Calculated properties

crystal & space group & system & theory & remark & result \\
\hline
monoclinic SnNbS$_{4}$ & P2/m & - & optB88-vdW & - & computed bandgap energy 0.0 eV \\
K2NaCdF6 & I4/m & neutral F vacancy (4-fold site), 30-atom cell, from the pure elements & r2SCAN meta-GGA & - & ΔE$_{f}$ 0.6 eV \\
orthorhombic OsMo$_{2}$B$_{2}$ & Pnnm & - & r2SCAN meta-GGA & - & worst-axis ρ$_{0λ}$ 17.6 ×10⁻¹⁶ Ω m² \\
tetragonal Ir$_{2}$VNb$_{5}$ & P$\bar{4}$m2 & - & r2SCAN meta-GGA & - & CIELAB lightness L* 85; color coordinate a* -1; b* (CIELAB color) 2; C* 3 \\
hexagonal Al$_{3}$Rh (11$\bar{2}$0) surface & P6$_{3}$/mmc & 10.6 Å thick & r²SCAN+D3(BJ) & - & work function Φ 4.6 eV \\
antimony selenide (100) with a tetragonal lead titanate (100) overlayer & - & - & r²SCAN+rVV10 & - & work of separation 0.397 J m-2; shortest interfacial contact distance 2.69 Å; interfacial dipole energy 0.325 eV \\
2D heterostructure SnSb$_{2}$Te$_{4}$/titanium nitride bromide & - & - & r²SCAN+rVV10 & unreliable, as it has next to no gap & E$_{b}$ 13.0 meV/Å^2; interface spacing 3.56 Å; interface dipole potential step -0.664 eV \\
hexagonal Al$_{2}$MnSi & P6$_{3}$/mmc & Zn at the Al position, 1/16 substitution & r2SCAN meta-GGA & - & density of states within about 0.4 eV of the Fermi energy 0.479 states/eV per atom \\
MgGa2SiAs4 & I-42m & Ga vacancy & r²SCAN with HSE06 band edges & further charges may be stable & no-phonon line energy for hole trapping by the defect in charge state 0 0.91 eV; reorganisation energy λ for hole capture by a centre of charge 0 0.46 eV; mean energy of the phonons coupled to hole capture by a centre of charge 0 16 meV; Huang–Rhys factor (lower bound) for hole capture in the 0 charge state 29.2; ΔE$_{b}$ (classical, nonradiative hole capture, q = 0) 0.11 eV; emission peak energy for radiative hole capture in charge state 0 0.45 eV \\
orthorhombic WRb$_{2}$S$_{4}$ & Pnma & - & r²SCAN+rVV10 & - & mean Bader effective charge Q$_{B}$ of Rb 0.84 e; mean Bader effective charge Q$_{B}$ of W 1.82 e; mean Bader effective charge Q$_{B}$ of S -0.87 e \\
orthorhombic IrZr$_{2}$Si & Amm2 & - & r2SCAN meta-GGA & - & Drude plasma energy ħΩ_p 3.85 eV; root mean square (RMS) electron velocity on the Fermi surface 3.92 ×10⁵ m/s; bulk resistivity × electron mean free path 14.5 ×10⁻¹⁶ Ω m²; smallest principal plasma frequency 3.36 eV; ω$_{p}$,max 4.27 eV; figure of merit ρλ along the optimal transport axis 13.6 ×10⁻¹⁶ Ω m² \\
trigonal GeSb$_{4}$S$_{7}$ & P$\bar{3}$m1 & +1.5% biaxial strain in (0001), no Poisson relaxation & rev-vdW-DF2 & doubtful & m$_{h}$* (harmonic average over directions) 0.375 m_0 \\
MgVRh2 & P4/mmm & - & r2SCAN meta-GGA & - & mean Bader basin volume V$_{Bader}$ of Mg 5.1 Å3; mean Bader basin volume V$_{Bader}$ of V 9.5 Å3; mean Bader basin volume V$_{Bader}$ of Rh 21.0 Å3 \\
monoclinic ordered ZnTe$_{0.5}$Se$_{0.5}$ & Cm & Te vacancy defect, 2a (0.68, 0, 0.54) & DD-RSH-CAM & further charges may be stable & (0/2+) charge transition level above the VBM 1.21 eV; (0/2+) charge transition level below the CBM 1.39 eV; (2−/0) charge transition level above the VBM 2.09 eV; (2−/0) charge transition level below the CBM 0.50 eV \\
tetragonal ordered AlAs$_{0.5}$P$_{0.5}$ & P$\bar{4}$m2 & - & HSE06 + spin-orbit coupling & - & Seebeck coefficient at zero doping and 900 K with 1/τ(E) ∝ DOS(E) -950 μV K⁻¹ \\
orthorhombic SnCaSrN (150) surface & Cmcm & top layer Sn, then SrCa & r2SCAN meta-GGA & - & tensile surface stress τ averaged over in-plane directions 0.9 N/m \\